Computed values

[r2SCAN+U] K2Ni3F8 (C2/m): volume of the conventional unit cell = 385.3 Å³, number of atoms in the cell = 26, volume per atom = 14.82 Å³
[PBEsol] In2AsBi (I-42d): volume of the conventional unit cell = 522.6 Å³, number of formula units Z = 4
[r2SCAN+rVV10] B3ON2F (Pmmn): volume of the conventional unit cell = 137.3 Å³, number of atoms in the cell = 14
[r2SCAN] Ca3GeSe2S2 (Cc): volume of the conventional unit cell (Z = 4) = 787.8 Å³
[LDA] Hf6ZnBi2 (P-62m): volume of the conventional unit cell (Z = 1) = 186.7 Å³
[PET-OMAD-S (machine-learned potential)] LiAgIn2Te4 (I-4): volume of the conventional unit cell (Z = 2) = 523.0 Å³, volume per atom = 32.69 Å³
[r2SCAN] Cu4GaNbO8 (I-4m2): volume of the conventional unit cell = 318.9 Å³, number of atoms in the cell = 28
[MACE-MPA-0 (machine-learned potential)] HfZr4Ti3Si8 (Pm): volume of the conventional unit cell (16 atoms) = 264.2 Å³
[r2SCAN] Ca4Pd2Ga3 (C2/m): volume of the conventional unit cell (18 atoms) = 430.0 Å³, volume per atom = 23.89 Å³
[HSE06] potassium auride (P-6m2): volume of the conventional unit cell (2 atoms) = 79.53 Å³
[r2SCAN] MgScAgNi (F-43m): volume of the conventional unit cell = 268.8 Å³, number of formula units Z = 4
[r2SCAN+rVV10] Mn3Pt5 (P4/mmm) (remark: not the ground state): volume of the conventional unit cell = 118.7 Å³, number of atoms in the cell = 8, volume per atom = 14.84 Å³
[HSEsol] Hf3Si2 (P4/mbm): volume of the conventional unit cell = 176.9 Å³, number of atoms in the cell = 10, volume per atom = 17.69 Å³
[PBEsol] Nb4MnRu (Pmmn): volume of the conventional unit cell = 187.2 Å³, number of formula units Z = 2, volume per atom = 15.60 Å³
[r2SCAN] anti-CdI2-type disilver monofluoride: volume of the conventional unit cell = 44.48 Å³, number of atoms in the cell = 3
[WC] MoSn (P63mc): volume of the conventional unit cell (Z = 4) = 179.3 Å³, volume per atom = 22.41 Å³
[PBE] SbAlPAs (R3m): volume of the conventional unit cell (hexagonal axes) = 647.2 Å³, number of atoms in the cell = 24
[r2SCAN] YIrC (P213): volume of the conventional unit cell = 183.5 Å³, number of formula units Z = 4
[PBE] TiWN2 (P3m1): volume of the conventional unit cell (Z = 1) = 47.88 Å³
[r2SCAN] CaCuN (P4/mmm): volume of the conventional unit cell (3 atoms) = 45.87 Å³
[r2SCAN] Rh2FeIn (P4/mmm): volume of the conventional unit cell (4 atoms) = 59.76 Å³
[PBE+U] YRu2VO7 (C2/c): volume of the conventional unit cell = 498.5 Å³, number of atoms in the cell = 44, volume per atom = 11.33 Å³
[PBEsol] SrPtCuZn (R3m): volume of the conventional unit cell (hexagonal axes) = 251.3 Å³, number of atoms in the cell = 12
[PET-MAD-S 1.6 (machine-learned potential)] LaZn2 (Imma): volume of the conventional unit cell (Z = 4) = 264.3 Å³
[r2SCAN] LuScSi2O7 (C2): volume of the conventional unit cell = 263.4 Å³, number of formula units Z = 2, volume per atom = 11.97 Å³
[SevenNet-l3i5 (machine-learned potential)] Sc4Ga2O (I4/mmm): volume of the conventional unit cell = 263.9 Å³, number of atoms in the cell = 14
[r2SCAN] Cu2InCrS4 (Pm): volume of the conventional unit cell = 143.5 Å³, number of atoms in the cell = 8, volume per atom = 17.94 Å³
[MS2] copper: volume of the conventional unit cell = 45.32 Å³, number of atoms in the cell = 4
[r2SCAN] Cm2GeMoO8 (I-4): volume of the conventional unit cell (24 atoms) = 307.4 Å³
[r2SCAN+rVV10] Ca4PbTe5 (I4/mmm): volume of the conventional unit cell (20 atoms) = 650.2 Å³, volume per atom = 32.51 Å³
[LDA] B1 hafnium(IV) carbide: volume of the conventional unit cell = 95.52 Å³, number of formula units Z = 4
[r2SCAN+rVV10] ZrTiSe4 (C2/m): volume of the conventional unit cell (12 atoms) = 286.8 Å³